Calculated properties

MgZn5Al in Pnma by r2SCAN meta-GGA → 3d-projected local density of states at the Fermi level per eV per zinc atom 0.008, 3p-projected local density of states at the Fermi level per eV per aluminum atom 0.24
ordered Mg0.6Zn0.4O in Immm by HSE06+BSE → E_b^exc of the direct-exciton ground state 0.501 eV, n(589 nm) with excitonic effects 1.905
melt-quenched amorphous 30.7Nb2O5–49.7TiO2–19.6SiO2 (mol%) by r²SCAN+rVV10 (remark: a learned potential made the glass) → minimum thermal conductivity at 300 K (Cahill-Pohl model) 0.96 W/mK, Cahill–Pohl κ_min(T → ∞) 1.1 W/mK, longitudinal sound velocity 5.23 km s⁻¹, transverse acoustic velocity 2.85 km s⁻¹
CaRhAl11 in C2/m by r2SCAN meta-GGA → main component V_zz of the EFG tensor at Ca -0.58 ×10²¹ V/m², asymmetry parameter of the electric field gradient at Ca 0.09, Ca quadrupolar coupling constant C_Q (absolute value) 0.574 MHz, highest nuclear quadrupole resonance frequency of calcium 0.123 MHz
Ta2Ge in I4/mmm by rVV10 → formation energy -0.07 eV per atom
CsNa2Fe3(P2O7)2Cl in C2/c by r²SCAN+U → hull distance 0.0 meV per atom, calculated density 3.66 g cm⁻³
Fr2NaBiI6 in Fm-3m by r²SCAN+rVV10 → electron density-of-states effective mass 0.89 mₑ, conduction-band effective DOS at 300 K 2.1e+19 per cm³, energy separation to the next conduction band 1.10 eV, hole effective mass 1.4 mₑ, density-of-states mass m_d* for holes 5.4 mₑ, effective density of states in the valence band at 300 K 3.2e+20 per cm³
KPt2S3 in R-3m by r²SCAN + spin-orbit coupling (remark: The undoped crystal's own electrons and holes change the coefficient by 10 μV/K or more up to 10¹⁸ per cm³ at 900 K, and the second set's often at heavier doping and lower temperature too. Those values hang on the gap, and on giving electrons and holes the same relaxation time. r2SCAN usually makes a gap too narrow. HSE06 gives these bands a gap of 2.03 eV) → intrinsic a-axis conductivity normalised by the relaxation time τ at 900 K 0.0076 ×10¹⁸ per Ω m s, ratio of c-axis electrical conductivity to relaxation time at 900 K without doping 0.0029 ×10¹⁸ per Ω m s
ScPt2Zn4 in P42/mnm by r2SCAN meta-GGA → 3d-projected local density of states at the Fermi level per eV per scandium atom 0.98, 5d-projected local density of states at the Fermi level per eV per platinum atom 0.16, 3d-projected local density of states at the Fermi level per eV per zinc atom 0.009
Sr3OSe2 in C2/c by r²SCAN+rVV10 → hull distance 109 meV per atom, cohesive energy E_c 4.84 eV per atom, calculated density 4.41 g cm⁻³
Ba3MgGeN4 in Pnna by r2SCAN meta-GGA → Ge quadrupolar coupling constant C_Q (absolute value) 16.6 MHz, highest nuclear quadrupole resonance frequency of germanium 2.74 MHz
Ta2V4AsP5 in Cm by r2SCAN meta-GGA → calculated density 7.654 g cm⁻³, nearest-neighbor distance averaged over all atoms 2.423 angstrom, lattice parameter a 11.47 angstrom, lattice parameter b 3.239 angstrom, c lattice constant 9.681 angstrom, ∠(a, c) of the conventional cell 106.4 °
Nb4GaTe8 in F-43m by MACE-MPA-0 (machine-learned potential) → softest optical mode frequency at q = 0 (negative if unstable) 51.30 1/cm
TbAu2Si2 in I4/mmm by r2SCAN meta-GGA → formation energy -0.61 eV per atom
Zr2CuAs3 in P-4m2 by r2SCAN meta-GGA → average volume per atom 18.5 Å^3/atom
Na2BeGeSe3S in P1, under biaxial strain of -0.75% in the (001) plane by HSE06 hybrid DFT → calculated energy band gap 3.22 eV